Cs3SnF7 (P4/mbm), 119Sn Mössbauer spectrum by DFT-r2SCAN → δ(Sn) relative to CaSnO3 or SnO2 -0.24 mm/s, tin quadrupole splitting Δ -0.14 mm/s, electric field gradient V_zz at Sn 1.70 ×10²¹ V/m², η_Q(Sn) 0.37
SnTe2S6 (C2/m), 119Sn Mössbauer spectrum by r²SCAN+rVV10 → δ(Sn) relative to CaSnO3 or SnO2 1.13 mm/s, tin quadrupole splitting Δ 0.69 mm/s, electric field gradient V_zz at Sn -8.19 ×10²¹ V/m², η_Q(Sn) 0.25
BS4SbSn (P21), tin-119 Mössbauer spectra by r²SCAN+rVV10 → δ(Sn) relative to CaSnO3 or SnO2 3.51 mm/s, tin quadrupole splitting Δ 1.02 mm/s, electric field gradient V_zz at Sn -12.1 ×10²¹ V/m², η_Q(Sn) 0.30
La3SnO (C2/m), 119Sn Mössbauer spectrum by r²SCAN+rVV10 → δ(Sn) relative to CaSnO3 or SnO2 1.85 mm/s, tin quadrupole splitting Δ -0.55 mm/s, electric field gradient V_zz at Sn 6.24 ×10²¹ V/m², η_Q(Sn) 0.62
BaRu2Sn2B (P4/mmm), 119Sn Mössbauer spectrum by DFT-r2SCAN → δ(Sn) relative to CaSnO3 or SnO2 1.93 mm/s, tin quadrupole splitting Δ -0.31 mm/s, electric field gradient V_zz at Sn 3.78 ×10²¹ V/m², η_Q(Sn) 0.00
Zr8ZnSn2 (C2/m), 119Sn Mössbauer spectrum by DFT-r2SCAN → δ(Sn) relative to CaSnO3 or SnO2 1.66 mm/s, tin quadrupole splitting Δ -0.63 mm/s, electric field gradient V_zz at Sn 7.50 ×10²¹ V/m², η_Q(Sn) 0.20
lanthanum tin antimonide (La5Sn2Sb) (I4/mcm), tin-119 Mössbauer spectra by DFT-r2SCAN → δ(Sn) relative to CaSnO3 or SnO2 1.93 mm/s, tin quadrupole splitting Δ -1.07 mm/s, electric field gradient V_zz at Sn 11.7 ×10²¹ V/m², η_Q(Sn) 0.83
barium tin germanide (Ba8SnGe2) (C2/m), tin-119 Mössbauer spectra by DFT-r2SCAN → δ(Sn) relative to CaSnO3 or SnO2 2.04 mm/s
LaMg2Cu2Sn2 (R-3m), 119Sn Mössbauer spectrum by DFT-r2SCAN → δ(Sn) relative to CaSnO3 or SnO2 1.66 mm/s, tin quadrupole splitting Δ -0.29 mm/s, electric field gradient V_zz at Sn 3.48 ×10²¹ V/m², η_Q(Sn) 0.00
AsCdSbSn (R3m), tin-119 Mössbauer spectra by r²SCAN+rVV10 → δ(Sn) relative to CaSnO3 or SnO2 1.96 mm/s, tin quadrupole splitting Δ 0.78 mm/s, electric field gradient V_zz at Sn -9.38 ×10²¹ V/m², η_Q(Sn) 0.00
stannite CoCu2Se4Sn, tin-119 Mössbauer spectra by DFT-r2SCAN → δ(Sn) relative to CaSnO3 or SnO2 1.99 mm/s, tin quadrupole splitting Δ -0.12 mm/s, electric field gradient V_zz at Sn 1.49 ×10²¹ V/m², η_Q(Sn) 0.06
cesium lithium tin bromide (Cs2Li2SnBr6) (C2/m), tin-119 Mössbauer spectra by r²SCAN+rVV10 → δ(Sn) relative to CaSnO3 or SnO2 4.26 mm/s, tin quadrupole splitting Δ -0.27 mm/s, electric field gradient V_zz at Sn 3.09 ×10²¹ V/m², η_Q(Sn) 0.60